DFT results

Task: estimate the r2SCAN+rVV10 result for Ca2YRh (Amm2).
Answer: electrons per atom (filled shells, Y 4d) 2.1, band centre from the Fermi level (filled shells, Y 4d) -1.75 eV, electrons per atom (filled shells, Rh 4d) 8.7 and band centre from the Fermi level (filled shells, Rh 4d) -2.18 eV

Q: What does r2SCAN+rVV10 give for CsMnZr6I14 (Cmce)?
A: The electrons per atom (filled shells, I 5p) is 5.3 and the band centre from the valence band top (filled shells, I 5p) is -2.99 eV.

Task: estimate the r²SCAN result for TaZn2Ga (P4/mmm).
Answer: electrons per atom (filled shells, Ga 4p) 2.8 and band centre from the Fermi level (filled shells, Ga 4p) -4.27 eV

Task: estimate the r2SCAN+rVV10 result for CsAuP2S7 (C2/c, #15).
Answer: electrons per atom (filled shells, Cs 5p) 6.0, band centre from the valence band top (filled shells, Cs 5p) -7.11 eV, electrons per atom (filled shells, Au 5d) 9.1, band centre from the valence band top (filled shells, Au 5d) -4.16 eV, electrons per atom (filled shells, P 3p) 2.8 and electrons per atom (filled shells, S 3p) 4.5

Task: estimate the r²SCAN result for Ac2AuAs2O (C2/m).
Answer: electrons per atom (filled shells, As 4s) 1.5, band centre from the valence band top (filled shells, As 4s) -11.18 eV, electrons per atom (filled shells, As 4p) 3.6, band centre from the valence band top (filled shells, As 4p) -2.96 eV, electrons per atom (filled shells, O 2p) 4.7 and band centre from the valence band top (filled shells, O 2p) -4.17 eV

Q: What does r²SCAN give for Ba2Pt3AuIn4 (P-4m2, #115)?
A: The electrons per atom (filled shells, In 5s) is 1.4, the band centre from the Fermi level (filled shells, In 5s) is -5.57 eV, the electrons per atom (filled shells, In 5p) is 2.2 and the band centre from the Fermi level (filled shells, In 5p) is -2.93 eV.

Q: What does r2SCAN+rVV10 give for NH4InBr3 (P-1, #2)?
A: The electrons per atom (filled shells, In 5p) is 0.8, the band centre from the valence band top (filled shells, In 5p) is -3.11 eV, the electrons per atom (filled shells, Br 4p) is 5.4 and the band centre from the valence band top (filled shells, Br 4p) is -2.22 eV.

Task: estimate the r²SCAN result for Au2ZnSn (Pmmn, #59).
Answer: electrons per atom (filled shells, Sn 5p) 2.8 and band centre from the Fermi level (filled shells, Sn 5p) -3.46 eV

Q: What does r²SCAN give for CaCuSi3 (I4mm)?
A: The electrons per atom (filled shells, Cu 3d) is 9.7, the band centre from the Fermi level (filled shells, Cu 3d) is -4.39 eV, the electrons per atom (filled shells, Si 3p) is 3.1 and the band centre from the Fermi level (filled shells, Si 3p) is -4.22 eV.

Task: estimate the r²SCAN result for La5Y5Sc2 (C2/m, #12).
Answer: electrons per atom (filled shells, La 5d) 2.6, band centre from the Fermi level (filled shells, La 5d) -0.97 eV, electrons per atom (filled shells, La 4f) 0.1, band centre from the Fermi level (filled shells, La 4f) -0.56 eV, electrons per atom (filled shells, Y 4d) 1.9 and band centre from the Fermi level (filled shells, Y 4d) -0.87 eV

Q: What does r2SCAN+rVV10 give for BiInTe (Pnma, #62)?
A: The electrons per atom (filled shells, Bi 6s) is 1.8, the band centre from the valence band top (filled shells, Bi 6s) is -10.33 eV, the electrons per atom (filled shells, Bi 6p) is 3.1, the band centre from the valence band top (filled shells, Bi 6p) is -2.01 eV, the electrons per atom (filled shells, In 5s) is 1.2 and the band centre from the valence band top (filled shells, In 5s) is -5.53 eV.

Q: What does r²SCAN give for Ir5ZnAl4 (P4/mmm)?
A: The electrons per atom (filled shells, Ir 5d) is 8.2, the band centre from the Fermi level (filled shells, Ir 5d) is -3.58 eV, the electrons per atom (filled shells, Zn 3d) is 10, the band centre from the Fermi level (filled shells, Zn 3d) is -7.26 eV, the electrons per atom (filled shells, Al 3p) is 2.2 and the band centre from the Fermi level (filled shells, Al 3p) is -5.30 eV.

Q: What does r2SCAN+rVV10 give for Ho7FeI12 (R-3)?
A: The electrons per atom (filled shells, Ho 5d) is 2.1, the electrons per atom (filled shells, Fe 3d) is 6.9, the band centre from the valence band top (filled shells, Fe 3d) is -1.39 eV, the electrons per atom (filled shells, I 5p) is 5.3 and the band centre from the valence band top (filled shells, I 5p) is -4.34 eV.

Q: What does r2SCAN+rVV10 give for SrCaNi (P21/m, #11)?
A: The electrons per atom (filled shells, Ni 3d) is 9.1 and the band centre from the Fermi level (filled shells, Ni 3d) is -1.61 eV.

Task: estimate the r2SCAN+U result for PbFe2(AsO4)2(OH)2 (C2/m, #12).
Answer: electrons per atom (filled shells, O 2p) 5.0 and band centre from the valence band top (filled shells, O 2p) -3.02 eV

Task: estimate the r²SCAN result for Ca2MgPt4Ga3 (P-4m2, #115).
Answer: electrons per atom (filled shells, Pt 5d) 9.1, band centre from the Fermi level (filled shells, Pt 5d) -3.59 eV, electrons per atom (filled shells, Ga 4s) 1.4, band centre from the Fermi level (filled shells, Ga 4s) -6.85 eV, electrons per atom (filled shells, Ga 4p) 2.5 and band centre from the Fermi level (filled shells, Ga 4p) -3.45 eV